Simulation summary

| formula | symmetry | functional | energy separation to the next valence band of the same spin [eV] |
|---|---|---|---|
| Y2Cu2O5 | C2/m | r2SCAN meta-GGA | 0.04 |